Simulation summary

r²SCAN+rVV10 predicts that Sn2MoO7 (P21/c, #14) has a cell volume (Z = 8) of 964.0 Å³.

DFT (PBE) predicts that rocksalt vanadium mononitride (Fm-3m, #225) has a cell volume of 69.81 Å³, a number of atoms in the cell of 8 and a volume per atom of 8.727 Å³.

r²SCAN+rVV10 gives Sc2(CN2)3 (scandium carbodiimide) (R-3c, #167) a cell volume (hexagonal axes) of 879.1 Å³ and a number of formula units Z of 6.

DFT (r2SCAN) predicts that Zr2CoCuZn (P21/m) has a cell volume (Z = 2) of 162.4 Å³.

DFT (PBEsol) predicts that RbAg3Se2 (P-3m1, #164) has a cell volume of 178.9 Å³ and a number of atoms in the cell of 6.

DFT (r2SCAN) predicts that La2Pt4InSn3 (P-4m2) has a cell volume of 227.3 Å³ and a number of formula units Z of 1.

r²SCAN+rVV10 gives Ba2Ca2Rh (C2/m, #12) a cell volume (20 atoms) of 844.2 Å³ and a volume per atom of 42.21 Å³.

DFT (PBEsol) predicts that FrRbLuInI6 (F-43m, #216) has a cell volume of 1879 Å³ and a number of formula units Z of 4.

RPBE gives Sb2O5 (antimony(V) oxide) (I4/mmm, #139) a cell volume of 291.7 Å³ and a number of formula units Z of 2.

DFT (r2SCAN) predicts that CsRuO4(O2)Cl (P21, #4) has a cell volume (Z = 8) of 1429 Å³.

DFT (PBEsol) predicts that Cs3RbAu2Bi2 (Pm, #6) has a cell volume of 330.6 Å³ and a number of atoms in the cell of 8.

DFT (r2SCAN) gives Sc2Zn (Cmcm, #63) a cell volume (Z = 4) of 245.7 Å³.

DFT (r2SCAN) gives LiCa2FeN2 (P42/mnm) a cell volume (12 atoms) of 188.4 Å³ and a volume per atom of 15.70 Å³.

DFT (PBEsol) predicts that ZnCdNi4O8 (F-43m, #216) has a cell volume of 571.9 Å³, a number of formula units Z of 4 and a volume per atom of 10.21 Å³.

DFT (r2SCAN) gives Zr3ZnN (Cmcm) a cell volume of 342.2 Å³, a number of formula units Z of 4 and a volume per atom of 17.11 Å³.

r²SCAN+U gives Bi2CuFeO6 (R3) a cell volume (hexagonal axes) of 363.0 Å³ and a number of atoms in the cell of 30.

DFT (r2SCAN) gives Hf2Zr13 (P-1, #2) a cell volume of 347.4 Å³ and a number of atoms in the cell of 15.

DFT (PBEsol) predicts that Ni5Cu3Al4 (P3m1, #156) has a cell volume (Z = 1) of 138.6 Å³.

r²SCAN+U predicts that Zn2Al3CrO8 (R-3m) has a cell volume (hexagonal axes) of 405.3 Å³ and a number of formula units Z of 3.

SevenNet-0 (machine-learned potential) gives KTiF5 (Immm, #71) a cell volume (14 atoms) of 261.0 Å³.

DFT (LDA) gives Ba2La2O2SeS2 (C2/m, #12) a cell volume of 448.9 Å³, a number of atoms in the cell of 18 and a volume per atom of 24.94 Å³.

MACE-MPA-0 (machine-learned potential) gives Zr2Ti2PbSn (I4mm, #107) a cell volume of 257.8 Å³ and a number of atoms in the cell of 12.

DFT (PBEsol) gives ZrSiO4 (zirconium orthosilicate) (P-4m2, #115) a cell volume (6 atoms) of 60.08 Å³ and a volume per atom of 10.01 Å³.

DFT (PBEsol) gives KTlAl2F8 (Cmmm, #65) a cell volume of 322.4 Å³ and a number of atoms in the cell of 24.

PET-MAD-S 1.6+D3(BJ) (machine-learned potential) predicts that AgAlSSe (Cc, #9) has a cell volume (Z = 4) of 358.3 Å³.

revTPSS predicts that CsLaP4O12 (P21) has a cell volume (36 atoms) of 604.4 Å³.

r²SCAN+rVV10 gives RbAu3S2 (P63/mmc, #194) a cell volume of 384.6 Å³ and a number of formula units Z of 2.

hybrid DFT (HSE06) gives SrLaFe2O6 (Fm-3m, #225) a cell volume of 465.1 Å³, a number of atoms in the cell of 40 and a volume per atom of 11.63 Å³.

MACE-MPA-0 (machine-learned potential) predicts that CsRbSnI6 (I-4m2, #119) (remark: doubtful) has a cell volume of 850.7 Å³, a number of formula units Z of 2 and a volume per atom of 47.26 Å³.

DFT (LDA) predicts that NiCu2In (P4/mmm, #123) has a cell volume of 50.75 Å³, a number of atoms in the cell of 4 and a volume per atom of 12.69 Å³.

DFT (LDA) predicts that Pd3Ga (Pm-3m, #221) has a cell volume (Z = 1) of 55.88 Å³.

DFT (r2SCAN) predicts that LuAsO4 (I41/a) has a cell volume of 270.8 Å³, a number of formula units Z of 4 and a volume per atom of 11.28 Å³.